{"formula": "Zr16.9Hf14.2La2.7O66.2 glass", "xc": "r2SCAN+rVV10", "remark": "a learned potential made the glass", "density [g/cm³]": 7.22}
{"formula": "Zn2MnPd2O8", "sg": "C2/m", "xc": "DFT-r2SCAN", "vibrational free energy (50 K) [meV/atom]": 71, "vibrational free energy (100 K) [meV/atom]": 70, "vibrational free energy (200 K) [meV/atom]": 62, "vibrational free energy (298 K) [meV/atom]": 48, "vibrational free energy (600 K) [meV/atom]": -31, "vibrational free energy (1000 K) [meV/atom]": -191}
{"formula": "Ba3SrZn2W2O12", "sg": "R3m", "case": "Ho on Sr's site", "xc": "DFT-HSE06", "remark": "further charges may be stable; 4f levels left out", "transition level above valence band (+1/0) [eV]": 3.89, "transition level below conduction band (+1/0) [eV]": 0.59}
{"formula": "monoclinic LiCuCO3", "sg": "No. 14", "case": "native O interstitial", "xc": "r2SCAN with HSE06 band edges", "remark": "further charges may be stable", "relaxation energy (hole capture at charge -2) [eV]": 0.51, "mean phonon energy (hole capture at charge -2) [meV]": 78, "lower bound on the Huang Rhys factor (hole capture at charge -2)": 6.5}
{"formula": "LiZnPSe4", "sg": "I-4", "xc": "MACE-MPA-0 (machine-learned potential)", "shear modulus (Hill average) [GPa]": 10.32, "Young's modulus (Hill average) [GPa]": 26.85, "elastic constant C11 [GPa]": 36.41, "elastic constant C12 [GPa]": 11.72, "elastic constant C13 [GPa]": 18.99, "elastic constant C33 [GPa]": 30.56}
{"formula": "trigonal Pt2AuTe3", "sg": "No. 164", "xc": "DFT-r2SCAN", "electrons per atom (filled shells, Te 5p)": 4.1, "band centre from the Fermi level (filled shells, Te 5p) [eV]": -3.41}
{"formula": "monoclinic PbMgCd4O2(OH)6F4", "sg": "No. 6", "xc": "GW (G0W0@HSE06)", "calculated band gap [eV]": 3.58}
{"formula": "Li3Sc3RhO8", "sg": "R-3m", "xc": "DFT-r2SCAN", "formation energy [eV/atom]": -2.71}